Simulation summary

When Ba(IO3)2·H2O (No. 15) is calculated with vdW-DF2, the cell volume is 775.2 Å³ and the number of atoms in the cell is 48. We ran r²SCAN on KLi2SbS4 (I-42m) and found that its unit cell volume (16 atoms) is 384.0 Å³. We ran r²SCAN on CoScH6 (No. 166) and found that its conventional cell volume (hexagonal axes, Z = 3) is 154.4 Å³. We ran PBEsol on CeThN3 (P21/c) and found that its unit-cell volume (20 atoms) is 299.6 Å³. When SnAg3 (No. 221) is calculated with PBE, the unit cell volume is 78.44 Å³, the number of atoms in the cell is 4 and the volume per atom is 19.61 Å³. We ran r²SCAN on LiO2 (No. 14) and found that its conventional cell volume is 125.2 Å³ and its number of formula units Z is 4. We ran LAK on Pb4TeSSe2 (I4/mmm) and found that its volume of the conventional unit cell is 514.2 Å³ and its number of formula units Z is 2. We ran HSE06 on KLi6BiO6 (R-3m) and found that its volume of the conventional unit cell (hexagonal axes, 42 atoms) is 442.3 Å³. We ran r²SCAN on rock salt RbCl and found that its volume of the unit cell (8 atoms) is 288.9 Å³. We ran LDA on K2Ca2SbBi (No. 99) and found that its unit-cell volume is 220.4 Å³ and its number of atoms in the cell is 6. When Sn6Ru5Co (No. 12) is calculated with PBEsol, the unit cell volume is 453.9 Å³ and the number of atoms in the cell is 24. We ran r²SCAN on MgHg2Cl6 (C2/m) and found that its conventional cell volume is 454.7 Å³ and its number of formula units Z is 2.